[VASP (PBEsol)] WS2 containing 10^20.6 Nb atoms/cm³, grown at 1000 °C and anion richness 0.75 (0 = anion-poor, 1 = anion-rich): log10 of the holes per cm³ = 20.60, log10 of the solubility per cm³ = 20.84, supersaturation = -0.181 eV
[VASP (PBEsol with hybrid band edges)] AlAs, doped with 10^19 cm⁻³ Cd and 10^18.7 cm⁻³ Te, grown at 900 °C with anion share 0.85: log10 of the holes per cm³ = 17.56, log10 of the solubility per cm³ = 18.97, supersaturation = 0.0186 eV
[HSE (25% exact exchange in Si, 33% in Ge) defect energies in mass action] GeSi:Ga,Sn (35% Si, N_Ga = 10^20.12 cm⁻³, N_Sn = 10^20 cm⁻³, T_growth = 750 °C): log10 of the holes per cm³ = 20.12, supersaturation = -0.0771 eV
[VASP (PBEsol with hybrid band edges)] SnSe containing 10^16.3 Na atoms/cm³, grown at 300 °C and anion richness 1 (0 = anion-poor, 1 = anion-rich): log10 of the holes per cm³ = 18.00, acceptor level = 0.00163 eV, supersaturation = -0.522 eV
[VASP (PBEsol)] GaAs grown in a hydrogen ambient (10^−4 bar, 770 °C, anion share 0.37) with Mg at a doping level of 10^17.3 cm⁻³ and given a post-growth anneal at 600 °C: log10 of the holes per cm³ = 17.28, log10 of the compensating charge per cm³ = 12.45, supersaturation = -0.605 eV
[HSE06 defect energies in mass action] aluminum-doped 4H-SiC with a doping concentration of 10^19.95 cm⁻³, grown at 2000 °C and anion share 1: log10 of the holes per cm³ = 18.85, log10 of the solubility per cm³ = 20.08, supersaturation = -0.107 eV
[VASP (PBEsol with hybrid band edges)] Si:Ga ([Ga] = 10^17.1 cm⁻³) grown at 1200 °C: log10 of the holes per cm³ = 17.07, acceptor level = 0.0431 eV, supersaturation = -1.11 eV
[our DFT code (r2SCAN)] GaP containing 10^18.4 Mg atoms/cm³, grown at 1000 °C and anion richness 0.7 (0 = anion-poor, 1 = anion-rich): log10 of the holes per cm³ = 18.30, supersaturation = -0.440 eV
[VASP (PBEsol with hybrid band edges)] MoS2 with 15% WS2, doped with 10^17.85 cm⁻³ P, grown at 650 °C with anion share 0.7: log10 of the holes per cm³ = 16.37, log10 of the solubility per cm³ = 16.81, supersaturation = 0.328 eV
[HSE (33% exact exchange) defect energies in mass action] ZnTe–CdTe alloy (15% CdTe) doped with P to 10^19.35 cm⁻³ and grown at 1000 °C at anion share 0.2: log10 of the holes per cm³ = 19.32, supersaturation = -0.122 eV
[VASP (PBEsol)] 500 °C-annealed MoS2 with a WS2 content of 10% and tantalum doping of 10^20.7 cm⁻³ (growth conditions: 1100 °C, anion share 0.75, 10^−2 bar hydrogen) (remark: hydrogen from H2 or its compound with the anion, whichever gives it the lower chemical potential): log10 of the holes per cm³ = 20.70, acceptor level = 0.0992 eV, log10 of the solubility per cm³ = 21.02, supersaturation = -0.271 eV
[VASP (PBEsol)] GaSe containing 10^17.5 Mg atoms/cm³, grown at 600 °C and anion richness 0 (0 = anion-poor, 1 = anion-rich): log10 of the holes per cm³ = 5.450, acceptor level = 0.0670 eV
[VASP (PBEsol with hybrid band edges)] SnS, doped with 10^19.72 cm⁻³ Na, grown at 700 °C with anion share 1 and 10^−2 bar of hydrogen, annealed at 250 °C (remark: hydrogen from H2 or its compound with the anion, whichever gives it the lower chemical potential): log10 of the holes per cm³ = 19.97, log10 of the compensating charge per cm³ = 15.05, supersaturation = -0.340 eV
[our DFT code (r2SCAN)] ZnTe, doped with 10^17.9 cm⁻³ P, grown at 700 °C with anion share 0.3: log10 of the holes per cm³ = 17.79, acceptor level = 0.0447 eV, supersaturation = -0.830 eV
[our DFT code (r2SCAN)] WSe2 containing 10^17.5 As atoms/cm³, grown at 1025 °C and anion richness 0.12 (0 = anion-poor, 1 = anion-rich): log10 of the holes per cm³ = 17.32, acceptor level = 0.0903 eV, log10 of the solubility per cm³ = 20.10, supersaturation = -0.914 eV
[VASP (PBEsol with hybrid band edges)] SnSe–SnS alloy (40% SnS) doped with Na to 10^20.3 cm⁻³ and grown at 400 °C at anion share 0.9: log10 of the holes per cm³ = 20.30, acceptor level = 0.00154 eV, log10 of the solubility per cm³ = 19.83, supersaturation = 0.173 eV
[VASP (PBEsol)] ZnTe, doped with 10^16.9 cm⁻³ Cu, grown at 520 °C with anion share 1: log10 of the holes per cm³ = 18.12, acceptor level = 0.0622 eV, supersaturation = -0.820 eV
[VASP (PBEsol with hybrid band edges)] GaAs, doped with 10^17.9 cm⁻³ Zn, grown at 750 °C with anion share 1: log10 of the holes per cm³ = 17.77, acceptor level = 0.0223 eV, supersaturation = -0.799 eV
[our DFT code (r2SCAN)] SnS with 50% SnSe, doped with 10^17 cm⁻³ Na, grown at 450 °C with anion share 1: log10 of the holes per cm³ = 19.90, log10 of the compensating charge per cm³ = 12.49, log10 of the solubility per cm³ = 20.34, supersaturation = -0.591 eV
[our DFT code (r2SCAN)] GaSb, doped with 10^20.38 cm⁻³ Si, grown at 520 °C with anion share 0: log10 of the holes per cm³ = 20.38, supersaturation = 0.0249 eV
[our DFT code (r2SCAN)] magnesium-doped CuGaO2 with a dopant concentration of 10^20.7 cm⁻³, grown at 1100 °C with anion and copper shares of 1 and 1 respectively: log10 of the holes per cm³ = 20.30, acceptor level = 0.452 eV, log10 of the compensating charge per cm³ = 16.2
[our DFT code (r2SCAN)] cubic BN doped with beryllium to a concentration of 10^19.78 cm⁻³ and annealed at 700 °C after growth at 1700 °C, anion share 1 and a hydrogen pressure of 10^−1 bar (remark: hydrogen from H2 or its compound with the anion, whichever gives it the lower chemical potential): log10 of the holes per cm³ = 19.54, acceptor level = 0.174 eV, log10 of the solubility per cm³ = 19.79, supersaturation = -0.00684 eV
[VASP (PBEsol with hybrid band edges)] CuGaSe2, doped with 10^19 cm⁻³ Mg, grown at 950 °C with anion share 1 and copper share 0.6: log10 of the holes per cm³ = 18.41
[HSE (25% exact exchange in Si, 33% in Ge) defect energies with mass action] Ge, doped with 10^20.11 cm⁻³ Ga, grown at 720 °C: log10 of the holes per cm³ = 20.11